Crystal	Symmetry	Case	Functional	Remark	Result
vysotskite (palladium monosulfide)	P4_2/m	conduction electrons	HSE06+SOC	-	maximum PF/τ at 900 K with a Seebeck coefficient of at least 100 μV/K in magnitude 15 ×10¹⁰ W/(m K² s)
monoclinic Mn5Ge4O18	C2/m	-	DFT-r2SCAN	-	ρ 4.44 g cm⁻³; E_hull (compound itself excluded from the hull) 48 meV/atom; cohesive energy of the solid 4.94 eV per atom
Sn in place of Si at the interface of TiSi(010) on Si(110)	-	1.59×10¹⁴ per cm²	DFT-HSE06	an idealized interface; the same calculation in r2SCAN failed its lab check	electron Schottky barrier height shift, doped minus undoped 0.08 eV
C17H13N3OS	P21/m	-	r²SCAN+rVV10	-	calculated min. direct gap 2.06 eV
triclinic NaCu2UCl8	P-1	-	DFT-HSE06	-	magnitude of the largest U magnetic moment within atomic spheres 1.86 Bohr magnetons; magnitude of the largest Cu magnetic moment within atomic spheres 0.37 Bohr magnetons
orthorhombic TiV2Si6(001) slab	C222	d_slab = 12.8 Å	DFT-PBEsol	-	electronic DOS in a window of about ±0.2 eV centered on the Fermi energy 0.668 states/eV per atom
Ti3V5O16	Cm	-	r²SCAN+U shifted to the HSE06 gap	-	calculated blueshift of the absorption onset from the bandgap 0.11 eV; direct absorption onset at α = 10 μm⁻¹ 2.53 eV; direct absorption coefficient at 589 nm 0.00 per μm; ideal solar cell efficiency for a 0.5 μm thick absorber with direct absorption only 15.7 %
monoclinic C8H16Au2N8Zn	C2/m	-	r²SCAN+rVV10 and r²SCAN	-	Raman shift of the strongest line 2212 cm^-1; percentage share of the strongest Raman line in the spectrum's area 24; scattering efficiency of the strongest Raman-active phonon 270 ×10⁻⁹ per cm per sr; sum of the scattering efficiencies of all Raman lines 1100 ×10⁻⁹ per cm per sr; average electronic contribution to the dielectric constant 3.28